Computed values

We ran r²SCAN+rVV10 on Y6P2Te3Se in C2/m and found that its plasma frequency is 2.73 eV, its rms Fermi velocity is 4.82 ×10⁵ m/s, its resistivity times mean free path is 33.8 ×10⁻¹⁶ Ω m², its lowest plasma frequency is 1.97 eV, its highest plasma frequency is 3.35 eV and its resistivity times mean free path along best axis is 23.7 ×10⁻¹⁶ Ω m².